Simulation summary

1. Ti2WSi6 (C222): r2SCAN modulus of elasticity in shear 151 GPa, tensile modulus 353 GPa, Poisson's ratio 0.17, ρ 6.04 g/cm³, bulk modulus B 177 GPa, elastic anisotropy index Aᵁ 0.11
2. Y3O3TeCl (P4/nmm): r2SCAN+rVV10 modulus of elasticity in shear 44 GPa, tensile modulus 114 GPa
3. Ba2SrTe3 (P-3m1): r2SCAN+rVV10 modulus of elasticity in shear 19.8 GPa, tensile modulus 49.8 GPa, Poisson's ratio 0.25, ρ 5.02 g/cm³, bulk modulus B 33.7 GPa, elastic anisotropy index Aᵁ 1.4
4. Mg4MnN4 (P-1): r2SCAN modulus of elasticity in shear 60.6 GPa, tensile modulus 158 GPa, Poisson's ratio 0.30, ρ 3.37 g/cm³, bulk modulus B 132 GPa, elastic anisotropy index Aᵁ 0.83
5. La2O (R-3m): r2SCAN+rVV10 modulus of elasticity in shear 17 GPa, tensile modulus 45 GPa
6. PdCuAgAu (P4mm): r2SCAN modulus of elasticity in shear 37.2 GPa, tensile modulus 103 GPa, Poisson's ratio 0.38, ρ 12.9 g/cm³, bulk modulus B 146 GPa, elastic anisotropy index Aᵁ 2.9
7. La6Sb4O12Te3 (Fd-3m): r2SCAN modulus of elasticity in shear 37.0 GPa, tensile modulus 96.8 GPa, Poisson's ratio 0.31, ρ 6.47 g/cm³, bulk modulus B 84.5 GPa, elastic anisotropy index Aᵁ 0.02
8. Bi4O3(BO3)2 (P21/c): r2SCAN modulus of elasticity in shear 35 GPa, tensile modulus 92 GPa
9. ordered Mg0.5Zn0.5TiO3 (R3): r2SCAN modulus of elasticity in shear 80.6 GPa, tensile modulus 211 GPa, Poisson's ratio 0.31, ρ 4.55 g/cm³, bulk modulus B 183 GPa, elastic anisotropy index Aᵁ 0.54
10. α-V2C: r2SCAN modulus of elasticity in shear 125 GPa, tensile modulus 324 GPa
11. Sc2RhSi (Amm2): r2SCAN modulus of elasticity in shear 42.2 GPa, tensile modulus 112 GPa, Poisson's ratio 0.32, ρ 5.10 g/cm³, bulk modulus B 97.4 GPa, elastic anisotropy index Aᵁ 2.4
12. Ni6InSb (Pmm2): r2SCAN modulus of elasticity in shear 62.2 GPa, tensile modulus 168 GPa, Poisson's ratio 0.35, ρ 9.75 g/cm³, bulk modulus B 183 GPa, elastic anisotropy index Aᵁ 0.31